Formula	Space group	Case	Method	Work function [eV]
yttrium nickel boride (YNi4B)	#191	(10-11) surface plane, terminated by a half layer of Y, with Ni beneath	DFT-r2SCAN	3.73
molybdenum manganese arsenide (MoMnAs)	-	(110) slab, about 8 Å thick (on the ordered crystal's own axes), with Ti for the outermost Mn	DFT-HSE06	3.50
La-Bi compound La2Bi	#139	(110) surface plane, La-terminated, with LaBi beneath	r2SCAN+rVV10	2.94
Ca-Mg-Y compound Ca3Mg4Y2	-	(0001) slab, about 10 Å thick (on the ordered crystal's own axes)	PBEsol+SOC	2.65
Ca-La-Cu compound CaLa2Cu6	#191	(11-21) surface plane	DFT-r2SCAN	3.18